Computed values

## Sn3O4 (space group P42/mbc), O vacancy, site 8g at 0.33 0.83 0.25
DD-RSH-CAM results
trap level Et − Ev (+1/+2): 0.88 eV
trap depth Ec − Et (+1/+2): 2.03 eV
trap level Et − Ev (0/+1): 1.09 eV
trap depth Ec − Et (0/+1): 1.82 eV
trap level Et − Ev (-1/0): 2.34 eV
trap depth Ec − Et (-1/0): 0.58 eV

## NpRb3F6 (space group C2, no. 5)
r²SCAN results
Np–F nearest-neighbor distance: 2.30 Å
Rb–F nearest-neighbor distance: 2.71 Å

## RuCrVTa (space group F-43m, no. 216)
r²SCAN results
unscreened free-carrier plasma energy ħω_p: 3.34 eV
first (lowest) plasmon energy: 10.95 eV
localized surface plasmon resonance quality factor −ε1/ε2 at 633 nm: 0.10
solar absorptance of an opaque sample: 35 %
light transmittance τv of a 10 nm layer: 12 %
avg. Im ε_inter for λ from 800 to 2500 nm: 62

## CaLuAuTe3 (space group P21/m)
r²SCAN+rVV10 results
E_f: -1.27 eV atom⁻¹

## BaP3 (space group C2/m)
AFQMC on cohesion (with the RPA's size correction) results
E_coh (AFQMC): 3.91 eV atom⁻¹
relative correlation contribution to the cohesive energy: 50.5 %

## AlLuO3 (space group Pnma, no. 62)
HSEsol results
average volume per atom: 9.7 Å³ per atom

## LaCoAl4 (space group Pmma), electrons
r²SCAN + spin-orbit coupling results
remark: The undoped crystal's own electrons and holes change the coefficient by 10 μV/K or more up to 10²¹ per cm³ at 300 K, up to 10²¹ at 600 K and up to 10²¹ at 900 K, and the second set's often at heavier doping and lower temperature too. Those values hang on the overlap, and on giving electrons and holes the same relaxation time. HSE06 gives these bands no gap
thermoelectric power (TEP) at 300 K with doping of 1e+18 per cubic centimetre: -5 uV/K
thermoelectric power (TEP) at 300 K with doping of 1e+19 per cubic centimetre: -6 uV/K
thermoelectric power (TEP) at 300 K with doping of 1e+20 per cubic centimetre: -9 uV/K
thermoelectric power (TEP) at 300 K with doping of 1e+21 per cubic centimetre: -31 uV/K

## Sc8Hf (space group I4/mmm)
r²SCAN results
ρ × λ (worst axis): 37.5 ×10⁻¹⁶ Ω m²

## cation-ordered rock-salt Li3NbO4(100)/cubic NaBr(100) interface
r²SCAN+rVV10 results
work of separation: 0.298 J m⁻²
shortest film–substrate distance: 2.49 Å
interface dipole barrier: -0.663 eV

## Ti6BaO13 (space group P-1, no. 2)
r²SCAN results
lattice thermal conductivity along the most conductive direction at 300 K (BTE, r2SCAN): 2.55 W/(m K)

## CoZrP (space group Pnma, no. 62)
r²SCAN results
remark: without LO-TO splitting
maximum zone-center phonon frequency (no LO-TO splitting): 401 cm-1

## RbAgZnSe2 (space group Cmme)
r²SCAN+rVV10 results
conduction-band effective mass along b: 0.23 mₑ
electron effective mass me* along the c direction: 0.31 mₑ
conduction-band effective mass along a: 0.32 mₑ

## GaAgCa (space group P-6m2, no. 187)
r²SCAN results
unscreened free-carrier plasma energy ħω_p: 5.76 eV
lowest of the three principal unscreened plasma energies: 5.49 eV
first (lowest) plasmon energy: 1.93 eV
photon-energy span of the clear window above the plasmon: 0.00 eV
localized surface plasmon resonance quality factor −ε1/ε2 at 633 nm: 0.98
solar absorptance of an opaque sample: 31 %

## TiGaInF6 (space group C2, no. 5)
r²SCAN+U results
effective mass of holes at 20° to the bc-plane normal: 1.1 mₑ
hole effective mass along b: 1.9 mₑ
hole effective mass at 20° from the c axis: 2.7 mₑ

## ZrCuAuIn (space group F-43m)
r²SCAN results
optical dielectric constant (real part, 633 nm): 4.6
imaginary part of the relative permittivity at 633 nm: 15

## TiNb5N6 (space group R32)
GGA-PBEsol results
remark: without LO-TO splitting
maximum zone-center phonon frequency (no LO-TO splitting): 628 cm-1

## Ca4Te3 (space group R-3m, no. 166)
r²SCAN+rVV10 results
λ_dip (reflectance): 480 nm
dip reflectance: 15 %

## CuCaO2 (space group Cmmm, no. 65), uniaxial strain ε = +1% along [001]
vdW-DF-cx results
density of states within about 0.2 eV of the Fermi energy: 0.265 states/eV per atom

## LaRu (space group Pnma)
r²SCAN results
density of states at the Fermi level: 0.52 per eV per atom

## NbO2 (space group P21/c, no. 14), calculated at 600 K
r²SCAN results
lattice thermal conductivity along the a axis: 4.5 W/(m K)
κ_lat (b axis): 4.1 W/(m K)
κL along c: 4.5 W/(m K)

## CaAgF6 (space group P-1)
r²SCAN results
hole effective mass along [111]: 0.60 mₑ
hole mass along an axis tilted 14° from [1−11]: 14 mₑ
hole mass along an axis tilted 21° from [10−1]: 33 mₑ

## ScPSe2S2 (space group P-1, no. 2)
r²SCAN+rVV10 results
principal EFG component Vzz at the Sc site: 1.70 ×10²¹ V/m²
asymmetry parameter η of the Sc EFG tensor: 0.32
abs(CQ) for Sc: 9.02 MHz
position of the highest-frequency peak in the scandium NQR spectrum: 1.91 MHz
principal EFG component Vzz at the P site: -1.36 ×10²¹ V/m²
asymmetry parameter η of the P EFG tensor: 0.29

## Mg3Sr3Ba2 (space group Immm, no. 71)
r²SCAN results
magnetic moment per atom: 0.00 μB per atom

## HgAgCs2F6 (space group I4/mmm, no. 139)
r²SCAN results
average volume per atom: 18.9 Å³ per atom